DFT results

Ge3Si (space group R-3m, #166) was studied in GFN1-xTB (tight binding), where its unit cell volume (hexagonal axes) equals 569.5 Å³, its number of atoms in the cell equals 24 and its volume per atom equals 23.73 Å³.